Compound  Symmetry  System  Theory  Result  lab value
Hf3Mn2Ru  Cmmm  -  r2SCAN  elastic tensor component C44 70.4 GPa; elastic tensor component C55 74.4 GPa; elastic tensor component C66 73.4 GPa  -
Ba2BiSb2  Immm  (011) slab, terminated by Sb over Ba  r²SCAN+rVV10  surface energy σ 0.47 J m⁻²  -
simple cubic As  -  -  r²SCAN+D3(BJ)  mass density 6.315 g/cm³; average nearest-neighbor distance 2.701 angstrom; a-axis length 2.701 angstrom; first-shell ⟨d⟩ at the As site 2.701 angstrom  As (grey, trigonal, R-3m): density = 5.73 g/cm³ (298 K)
Nb2WTaC4  Cm  -  PBEsol  lowest zone-center optical phonon frequency (negative if imaginary) 116.7 cm-1; electron-phonon coupling constant λ 0.758; electron mean free path λ (300 K) 2.337 nm  -